DFT results

| formula | symmetry | theory | result |
|---|---|---|---|
| intermetallic PtAg<sub>3</sub> | No. 221 | r2SCAN meta-GGA | volume of the conventional unit cell (Z = 1) 66.52 Å³ |
| yttrium copper sulfide (YCuS<sub>2</sub>) | No. 8 | HSE12 | conventional cell volume 165.0 Å³; number of atoms in the cell 8 |